Calculated properties

r²SCAN gives LuLiCs2Cl6 (space group R-3m, rhombohedral) a volume of the conventional unit cell (hexagonal axes, Z = 6) of 1729 Å³.